DFT results

Formula & Symmetry & Method & Sr 4d contribution to N(E$_F$) in states per eV per Sr atom & In 5s contribution to N(E$_F$) in states per eV per In atom & In 5p contribution to N(E$_F$) in states per eV per In atom & Bi 6s contribution to N(E$_F$) in states per eV per Bi atom & Bi 6p contribution to N(E$_F$) in states per eV per Bi atom \\
\hline
intermetallic Sr$_2$In$_3$Bi$_3$ & Pmmm, orthorhombic & r2SCAN+rVV10 & 0.25 & 0.089 & 0.27 & 0.026 & 0.41 \\